Simulation summary

We ran r2SCAN+rVV10 with HSE06 band edges on V_H in C₆H₇BrO₃ in P2₁2₁2₁ (Wyckoff site 4a, x = 0.18, y = 0.22, z = 0.18) (remark: further charges may be stable) and found that its ε(+/0) − Ev is 0.29 eV, its Ec − ε(+/0) is 5.07 eV, its ε(0/-) − Ev is 3.32 eV and its Ec − ε(0/-) is 2.05 eV.
We ran r2SCAN with HSE06 band edges on Ag_Zn in kesterite Ag₂ZnGeSe₄ (at the allowed chemical potentials that minimize its formation energy) (remark: further charges may be stable) and found that its E_f(q = -1, EF = E_VBM) is 0.92 eV.
We ran HSE06 + SOC on p-type conduction in barium zirconium tin oxide Ba₃ZrSn₂O₉ in P3̄m1 and found that its Seebeck coefficient at 600 K and a carrier concentration of 1e+18 cm⁻³ is 797 uV/K, its Seebeck coefficient at 600 K and a carrier concentration of 1e+19 cm⁻³ is 599 uV/K, its Seebeck coefficient at 600 K and a carrier concentration of 1e+20 cm⁻³ is 401 uV/K and its Seebeck coefficient at 600 K and a carrier concentration of 1e+21 cm⁻³ is 203 uV/K.
When holes in YbB6 in Pm-3m is calculated with r2SCAN + SOC (remark: The undoped crystal's own electrons and holes change the coefficient by 10 μV/K or more up to 10²¹ per cm³ at 300 K, up to 10²¹ at 600 K and up to 10²¹ at 900 K, and the second set's often at heavier doping and lower temperature too. Those values, of which some even have their sign reversed, hang on the gap, and on giving electrons and holes the same relaxation time. r2SCAN usually makes a gap too narrow; The holes are so heavy that they may hop rather than move in bands, which the calculation assumes), the Seebeck coefficient at 300 K and a carrier concentration of 1e+18 cm⁻³ is -121 uV/K, the Seebeck coefficient at 300 K and a carrier concentration of 1e+19 cm⁻³ is -121 uV/K, the Seebeck coefficient at 300 K and a carrier concentration of 1e+20 cm⁻³ is -123 uV/K and the Seebeck coefficient at 300 K and a carrier concentration of 1e+21 cm⁻³ is -132 uV/K.
When Sn₃AsTeS in P2₁/m is calculated with hybrid DFT (HSE06), the theoretical energy gap is 0.0 eV.
We ran hybrid DFT (HSE06) on BSiPN₄ in R3 and found that its mean atomic volume is 12 A^3/atom.
We ran hybrid DFT (HSE06) on C_O-Sc_Zr in monoclinic ZrO₂ (remark: C_O–Sc_Zr(+3) has rearranged away from the named sites) and found that its total spin moment for q = +3 is 0 Bohr magnetons.
Experiment gives LiYF4 (I41/a) a band gap of 10.3 eV (scheelite, single crystal). We ran G₀W₀@r2SCAN, plus r2SCAN's shift by spin-orbit coupling on YLF (LiYF₄) (structure relaxed at the r²SCAN level) and found that its theoretical energy gap is 12.5 eV.
We ran r2SCAN with HSE06 band edges on V_Ga in hexagonal Ga₂S₃ (Wyckoff site 6a, x = 0.01, y = 0.33, z = 0) (remark: further charges may be stable) and found that its E_ZPL (hole capture, initial charge -2) is 1.78 eV, its dFC (hole capture, initial charge state -2) is 1.27 eV, its mean phonon energy ħω for hole capture at q = -2 is 10 meV, its Huang–Rhys factor S (lower bound, hole capture, q = -2) is 125.7 and its classical energy barrier for hole capture by multiphonon emission at charge -2 is 0.05 eV.
When monoclinic BiMnO₃ in C2/c (for T = 300 K) is calculated with r2SCAN+U, the frequency ω at which the normalized cumulative κL reaches 50% is 45 cm^-1 and the frequency ω at which the normalized cumulative κL reaches 90% is 220 cm^-1.
We ran r2SCAN+rVV10 on a film of CoAl(110) on hexagonal CdSe(112̄0) (remark: this method failed a lab check: work of separation) and found that its interfacial work of separation is 1.45 J/m².
When C₁₃H₂₀Cl₂N₂Ru in Cc is calculated with hybrid DFT (HSE06), the theoretical energy gap is 4.0 eV.